First-principles data

According to OFR2, Ga1 Ni1 Pt4 [#65] has a magnetic moment per formula unit of 1.12 μB.
At the r2SCAN level, Bi1 Te1 V1 [#31] (remark: not the ground state) shows a magnetic moment per formula unit of 2.48 μB.
According to PBEsol+SOC, Co1 Ni1 Ru1 W1 [#47] (remark: other calculations of this phase find no net moment) has a magnetic moment per formula unit of 0.71 μB.
According to r2SCAN+U+rVV10, Co5 O7 Te1 [#4] has a magnetic moment per formula unit of 0.00 μB.
At the r2SCANh level, Mg8PbGe7As12P4 [P1] shows a magnetic moment per formula unit of 0.00 μB.
According to r2SCAN, C1 Eu2 In1 [#123] has a magnetic moment per formula unit of 7.3 μB.
At the r2SCAN level, HgBe3I8 [Cc] shows a magnetic moment per formula unit of 0.00 μB.
According to r2SCAN0, AlB2-type uranium diboride has a magnetic moment per formula unit of 1.58 μB.
According to PBE+U, Al1 F7 Mn1 Na2 [#74] has a magnetic moment per formula unit of 0.00 μB.
At the PBEsol level, Co1 Ni5 [#12] shows a magnetic moment per formula unit of 4.73 μB.
At the r2SCAN+rVV10 level, O4 Pb1 Zn2 [#91] shows a magnetic moment per formula unit of 0.00 μB.
At the r2SCAN level, Cu1 Ge3 La1 [#107] shows a magnetic moment per formula unit of 0.00 μB.
According to r2SCAN+rVV10, Br2 Cl1 Cs1 Sn1 [#123] has a magnetic moment per formula unit of 0.00 μB.
At the r2SCAN level, As2 Au1 Na5 [#166] shows a magnetic moment per formula unit of 0.00 μB.
At the r2SCAN level, Fe1 Se1 Te1 [#198] shows a magnetic moment per formula unit of 0.00 μB.
At the PBE level, Ca1 Ni2 Sb2 Ti1 [#115] shows a magnetic moment per formula unit of 0.00 μB.
According to PBEsol, Fe1 Mo1 P1 [#62] has a magnetic moment per formula unit of 0.00 μB.
According to r2SCAN, Mn3Pd2 [P4/mmm] (remark: not the ground state; doubtful: it relaxed to a cell whose proportions differ from the given one's by over 8%) has a magnetic moment per formula unit of 12.96 μB.
At the r2SCAN level, La1 Sn1 Y2 [#123] shows a magnetic moment per formula unit of 1.5 μB.
At the GAM level, Ag1 I4 Ni1 [#5] shows a magnetic moment per formula unit of 0.00 μB.
At the SCAN level, SrScFe4Ge4 [C2/m] (remark: another spin order may be lower) shows a magnetic moment per formula unit of 8.84 μB.
At the r2SCAN level, Br6 Cs1 K1 Re1 [#216] (remark: not the ground state) shows a magnetic moment per formula unit of 3.00 μB.
According to r2SCAN, Ga1 In1 Pd1 [#129] has a magnetic moment per formula unit of 0.00 μB.
At the r2SCAN level, Cr1 Fe1 Ni2 [#123] shows a magnetic moment per formula unit of 0.10 μB.
At the r2SCAN+rVV10 level, Al1 Se4 Y6 [#63] shows a magnetic moment per formula unit of 0.00 μB.
At the PBEsol+SOC level, Bi2 Li3 Nd1 [#164] (remark: other calculations of this phase find no net moment) shows a magnetic moment per formula unit of 3.21 μB.
According to LDA, Cs1 Te2 Tm1 [#166] (remark: another spin order may be lower) has a magnetic moment per formula unit of 1.70 μB.
According to r2SCAN, Al3 Ga1 O6 [#146] has a magnetic moment per formula unit of 0.00 μB.
At the r2SCAN+U level, Cs2ZnV3F12 [R-3m] shows a magnetic moment per formula unit of 7.00 μB.
According to r2SCAN, tetrapalladium sulfide [#114] has a magnetic moment per formula unit of 0.00 μB.
According to vdW-DF-cx, As2 Fe2 O7 [#12] (remark: another spin order may be lower) has a magnetic moment per formula unit of 8.12 μB.
At the r2SCAN level, CaH2 [P4/nmm] shows a magnetic moment per formula unit of 0.00 μB.